Computed values

Crystal  Space group  System  Theory  Remark  Result
Hf4Mo  R-3m  -  mBEEF  doubtful: it includes the strain energy of another functional's geometry  formation energy from the elements 0.0 eV/atom
rhombohedral GaAl6As7  #160  -  GW (G0W0 from PBE)  -  calculated energy gap 1.8 eV
triclinic C19H17NaO19Zn3  #1  -  DFT-HSE06  -  calculated minimum vertical gap between the valence and conduction bands 4.76 eV; calculated band gap including spin-orbit coupling 4.73 eV
tetragonal WMo2  #139  -  DFT-r2SCAN  -  Fermi-level density of states 0.50 per eV per atom
triclinic PtSi3P2  #1  T/K = 600  DFT-r2SCAN  -  median mean free path of heat-carrying phonons 170 nm; median v_g (heat carriers) 3.6 km/s; median relaxation time of heat-carrying phonons 43 ps
tetragonal YIn2Ga  #123  -  DFT-r2SCAN  -  bare intraband plasma frequency ħω_p 6.48 eV; minimum unscreened plasma energy over polarizations 6.06 eV; lowest bulk plasmon energy 12.70 eV; plasmonic quality factor −ε_1/ε_2 at 633 nm 0.44; solar absorptivity of the opaque material 29 %; luminous transmittance T_lum for a 10 nm thin film 15 %
monoclinic C10H8Br4Cu2S8  #14  -  DFT-HSE06  -  calculated energy gap 0.3 eV
cubic Ti6CuPd  #200  -  DFT-HSE06  -  calculated energy gap 0.0 eV
tetragonal SrCuNb2O6F  #119  -  DFT-r2SCAN  -  density of states effective mass for electrons 1.5 m_0; conduction-band effective DOS at 300 K 4.6e+19 cm^-3; energy distance from the lowest conduction band to the next 0.01 eV; hole effective mass m_p* 8.3 m_0; valence-band density-of-states effective mass 12 m_0; VB effective density of states at 300 K 1.1e+21 cm^-3
monoclinic CrTi2Te6  #12  -  r²SCAN+rVV10  -  electric field gradient V_zz at Cr 1.95 ×10²¹ V/m²; (V_xx − V_yy)/V_zz at the Cr site 0.98; absolute value of the nuclear quadrupole coupling constant of chromium 7.06 MHz; highest pure quadrupole resonance frequency of chromium 4.05 MHz; electric field gradient V_zz at Ti -2.53 ×10²¹ V/m²; (V_xx − V_yy)/V_zz at the Ti site 0.03
tetragonal DyZn12  #139  (101) surface plane, outermost layer Zn, subsurface 4 Zn  DFT-r2SCAN  -  vacuum work function 4.4 eV
monoclinic WV2Re2Al  #6  (2,2) superlattice  rMS-RPBEl  -  mean density of states in a window of roughly ±0.4 eV centred on E_F 0.574 states/eV per atom
monoclinic Hf2PtCu  #11  -  DFT-r2SCAN  -  atomic volume 18 Å³ per atom
spinel CdSc2Se4  -  magnesium-for-scandium substitution  DFT-HSE06  -  charge-state transition level (0/−) referenced to the VBM 0.04 eV; charge-state transition level (0/−) under the CBM 1.31 eV
orthorhombic AlCrSe3  #36  -  DFT-HSE06  -  calculated minimum vertical gap between the valence and conduction bands 1.63 eV
cubic Cu6PbWTe8  #216  -  PET-OMAD-S (machine-learned potential)  without LO-TO splitting  maximum zone-center phonon frequency (no LO-TO splitting) 228 cm⁻¹
monoclinic YScTe3  #11  -  r²SCAN+rVV10  -  bulk/shear modulus ratio 1.77; longitudinal elastic wave velocity (v_l) 3.43 km/s; sound velocity v_T (shear mode) 1.95 km/s; mean sound velocity v_m 2.17 km/s; θ_Debye 202 K; κ_min 0.40 W/m·K
tetragonal YBiOS2  #129  -  r²SCAN+rVV10  -  average Y Bader charge 2.19 e; average Bi Bader charge 1.33 e; average O Bader charge -1.41 e; average S Bader charge -1.06 e
tetragonal Ba3InSe4Br  #140  potassium-for-barium substitution, Wyckoff position 8h (0.15, 0.65, 0), at the chemical potential limit most favourable to the defect  r²SCAN+rVV10 with HSE06 band edges  further charges may be stable  formation energy for E_F in the middle of the band gap -0.33 eV
a-Ge0.22As0.13Te0.65  -  -  r²SCAN+rVV10  a learned potential made the glass  volumetric mass density 5.332 g/cm3; E 19.4 GPa; average number of nearest neighbors per atom 2.65; average distance between bonded atoms 2.660 Å; ΔE_f 0.0718 eV/atom
tetragonal CaScRh  #129  -  DFT-r2SCAN  -  spectral reflectance R(λ) at 450 nm 45 %; spectral reflectance R(λ) at 550 nm 38 %; spectral reflectance R(λ) at 633 nm 51 %; spectral reflectance R(λ) at 650 nm 55 %
orthorhombic CaZn10In  #47  -  DFT-r2SCAN  -  electric field gradient V_zz at Ca -0.59 ×10²¹ V/m²; (V_xx − V_yy)/V_zz at the Ca site 0.87; absolute value of the nuclear quadrupole coupling constant of calcium 0.584 MHz; highest pure quadrupole resonance frequency of calcium 0.115 MHz; electric field gradient V_zz at In 6.79 ×10²¹ V/m²; (V_xx − V_yy)/V_zz at the In site 0.62
Mg5Zn24  I-43m  -  DFT-r2SCAN  -  Zn–Zn nearest-neighbor distance 2.49 Å; nearest-neighbour Mg–Zn distance 2.73 Å
monoclinic K2UTiTe4  #10  -  r²SCAN+rVV10 shifted to the HSE06 gap  -  calculated absorption onset relative to the band gap 0.22 eV; lowest photon energy with direct absorption coefficient α_dir ≥ 10 μm⁻¹ 1.12 eV; α at 589 nm (direct transitions only) 5.8 per μm; η_max of an ideal 0.5 μm thick solar cell (direct transitions only) 20.3 %
MgZnSe2  R3m  Zn on Mg's site, in the growth that favours it most  r²SCAN+rVV10 with HSE06 band edges  -  formation energy at the VBM for charge state 0 -0.06 eV
trigonal BaCoOsO6  #149  T/K = 600  r²SCAN+U  -  50% quantile of the κ_L-weighted phonon frequency distribution 57 cm⁻¹; 90% quantile of the κ_L-weighted phonon frequency distribution 190 cm⁻¹
Y2Au4Al  R-3m  -  DFT-r2SCAN  -  interband ε_2 at 3 eV 9.5; interband ε_2 at 5 eV 7.9
Mg2Cd2Te3Se  C2  Cd vacancy, in the growth that favours it most  r²SCAN+rVV10 with HSE06 band edges  further charges may be stable  formation energy for E_F in the middle of the band gap 1.56 eV
monoclinic YBiO4  #13  -  r²SCAN with HSE06 band edges  -  p-type pinning level above the valence band edge 1.23 eV; n-type pinning energy below the conduction band minimum -0.18 eV
hexagonal SrInAs  #187  -  TM  -  atomic volume 28 Å³ per atom
orthorhombic NaLiB2C2  #25  -  DFT-r2SCAN  -  atomic volume 9 Å³ per atom
monoclinic LaTiTa3O11  #5  -  r²SCAN shifted to the HSE06 gap  -  refractive index at 589 nm for light polarized along b 2.18; refractive index at 589 nm at 21° to the c axis 2.19; n(589 nm) at 21° from the a axis 2.25